{"formula": "HfZrFeCu", "sg": "F-43m", "xc": "r²SCAN", "magnetic transition temperature (MFA) [K]": 569, "Θ_CW [K]": 569, "spin-wave bandwidth [meV]": 264}
{"formula": "CuMnFe₄O₈", "sg": "F-43m", "xc": "r²SCAN", "magnetic transition temperature (MFA) [K]": 594, "Θ_CW [K]": -649, "spin-wave bandwidth [meV]": 141}